Computed values

GaAl6P3As4 [P-1] by OFR2 → electronic density of states near the Fermi level (within about 0.4 eV) 0.363 states/eV per atom
SrGeVO5 [C2/c] by r2SCAN+U → stiffness coefficient c46 19.1 GPa
Al(IO3)3 [P63] by r2SCAN → 1D u_rms(Al) at 0 K 0.046 angstrom, 1D u_rms(I) at 0 K 0.035 angstrom, 1D u_rms(O) at 0 K 0.062 angstrom
C12H10Cl2N2S2 [Cc] by r2SCAN+rVV10 → stiffness coefficient c44 4.4 GPa, stiffness coefficient c55 4.8 GPa, stiffness coefficient c66 10.7 GPa, stiffness coefficient c15 1.1 GPa, stiffness coefficient c25 -0.6 GPa, stiffness coefficient c35 -1.2 GPa
MgHfPd2Bi2 [I-42d] by r2SCAN → density of states at the Fermi level with spin-orbit coupling 0.02 per eV per atom
C9H15NO [P21] by r2SCAN+rVV10 → H–N nearest-neighbor distance 1.02 angstrom, C–H nearest-neighbor distance 1.09 angstrom, C–O nearest-neighbor distance 1.24 angstrom
Nb4Al2C [Fd-3m] by r2SCAN (remark: metallic, and in good metals electrons carry most of the heat) → B/G ratio 1.93, v_l 7.00 km s⁻¹, shear wave velocity 3.88 km s⁻¹, average acoustic velocity 4.32 km s⁻¹, θ_Debye 517 K, κ_L,min 1.3 W/mK
PbZnCoF6 [P-31c] by HSE06 → magnitude of the largest Co magnetic moment within atomic spheres 2.66 μ_B
indium-arsenic-selenium glass (9 at.% In, 40 at.% As and 51 at.% Se) by r2SCAN+rVV10 (remark: a learned potential made the glass; this method failed its lab check; its conductivities tend to be low) → vibrational thermal conductivity at 100 K in the Allen–Feldman model 0.149 W/mK, vibrational thermal conductivity at 150 K in the Allen–Feldman model 0.159 W/mK, vibrational thermal conductivity at 200 K in the Allen–Feldman model 0.163 W/mK, vibrational thermal conductivity at 250 K in the Allen–Feldman model 0.165 W/mK, vibrational thermal conductivity at 400 K in the Allen–Feldman model 0.167 W/mK, vibrational thermal conductivity at 500 K in the Allen–Feldman model 0.168 W/mK
cubic BaZrO3, [110], [001] shear strain component = +4.5% by r2SCAN+D3(BJ)-ATM → lowest ω_opt(Γ) (< 0 if imaginary) 88.35 cm-1, average high-frequency dielectric constant 4.492, directionally averaged long-wavelength refractive index 2.119 [measured: unstrained BaZrO3 (Pm-3m): electronic permittivity = 4]
BaPt5 [P6/mmm] by r2SCAN → ħω_p 4.28 eV, v_F,rms 5.14 ×10⁵ m/s, ρ_0λ product 14.8 ×10⁻¹⁶ Ω m², lowest Drude plasma frequency 4.01 eV, largest principal value of ω_p 4.78 eV, resistivity–mean free path product along the best axis 11.6 ×10⁻¹⁶ Ω m²
Sr4Ni4Sn7Si [Cm] by r2SCAN → electronic density of states near the Fermi level (within about 0.4 eV) 0.470 states/eV per atom, VRH shear modulus G 35.18 GPa, Young's modulus (Voigt–Reuss–Hill average) 89.70 GPa, Γ-point frequency of the computational cell's topmost phonon branch 332.7 cm-1, enthalpy of mixing ΔH_mix from the Cmcm end members SrNiSi2 and SrNiSn2 16.65 meV atom⁻¹, polycrystalline Poisson's ratio ν (Hill average) 0.275
Rb2ZnGe2O6 [C2221] by r2SCAN → convex hull distance ΔE_hull 0.0 meV atom⁻¹, cohesive energy E_c 4.43 eV per atom, calculated density 4.44 g cm⁻³
ScPdP [F-43m] by LDA → cell volume per atom 17 A^3/atom
Ba2La2MnW2O12 [R-3m] by r2SCAN+U → average electron effective mass 3.10 m₀
Mg4Pd5Sn6 [R3m] by r2SCAN → palladium 4d density of states at the Fermi energy per eV per palladium atom 0.18, tin 5s density of states at the Fermi energy per eV per tin atom 0.061, tin 5p density of states at the Fermi energy per eV per tin atom 0.60